formula & space group & theory & remark & ΔHf [eV atom⁻¹] \\
\hline
CsKZnSiTe4 & I222 & hybrid DFT (HSE06) & - & -0.7 \\
Sr4InSnN2 (strontium indium tin nitride) & #38 & r2SCAN+rVV10 & - & -0.7 \\
Cd7TlP16 (cadmium thallium phosphide) & #1 & r2SCANh & - & -0.2 \\
Ag2Hg4InGaSe8 & Pm & MS0 & doubtful: it includes the strain energy of another functional's geometry & -0.3 \\
Ag5Co3MnNiO10 & #5 & r2SCAN+U & - & -1.0 \\
Cu3F11Rb2Sb & #8 & r2SCAN+U & - & -2.3 \\
RbNaMgBr3Cl & Pmc21 & DFT (r2SCAN) & - & -1.9 \\
La-Fe-Ga compound La2Fe3Ga9 & #63 & DFT (r2SCAN) & - & -0.3 \\